Computed values

formula	space group	functional	result
B2 AlRu	Pm-3m	r2SCAN meta-GGA	unit cell volume (2 atoms) 26.53 Å³
GaV4S8	F-43m	r2SCAN meta-GGA	unit cell volume (52 atoms) 913.1 Å³
CuAlTe2	I-42d	r2SCAN+rVV10	unit cell volume 432.3 Å³; number of atoms in the cell 16; volume per atom 27.02 Å³
CaSc2In3	P4/mmm	r2SCAN meta-GGA	unit cell volume 145.1 Å³; number of atoms in the cell 6